Calculated properties

| Formula | Symmetry | Theory | Remark | Result |
|---|---|---|---|---|
| DyIrSi3 | I4mm | DFT (r2SCAN) | 4f levels left out | energy above the convex hull 25 meV/atom; DOS at EF 0.25 per eV per atom; unenhanced Sommerfeld coefficient γ 2.90 mJ/(mol K²); ρ 8.59 g/cc; SOC-corrected formation energy -0.827 eV/atom |
| LiEuH3 | Pm-3m | DFT (r2SCAN) | - | energy above the convex hull 0.0 meV/atom; E_coh per atom 2.76 eV/atom; DOS at EF 0.04 per eV per atom; unenhanced Sommerfeld coefficient γ 0.50 mJ/(mol K²); ρ 5.22 g/cc |
| CoHfRhZr | F-43m | DFT (r2SCAN) | - | energy above the convex hull 70 meV/atom; E_coh per atom 6.13 eV/atom; DOS at EF 0.66 per eV per atom; unenhanced Sommerfeld coefficient γ 6.24 mJ/(mol K²); ρ 10.56 g/cc; SOC-corrected formation energy -0.582 eV/atom |
| Mg2MnPd9 | P4/mmm | DFT (r2SCAN) | - | energy above the convex hull 7 meV/atom; E_coh per atom 4.06 eV/atom; DOS at EF 0.93 per eV per atom; unenhanced Sommerfeld coefficient γ 26.3 mJ/(mol K²); ρ 9.75 g/cc |